Computed values

Formula	Symmetry	Case	Method	Result
gold lead phosphide (Au₂PbP₂)	Cmcm, #63	-	r²SCAN	interband ε2 (3 eV) 11; interband ε2 (5 eV) 9.3
LaCuSe2	P21/c	holes	HSE06 + SOC	highest power factor over relaxation time (300 K) 4.3 ×10¹⁰ W/(m K² s); highest power factor over relaxation time (600 K) 14 ×10¹⁰ W/(m K² s); highest power factor over relaxation time (900 K) 24 ×10¹⁰ W/(m K² s)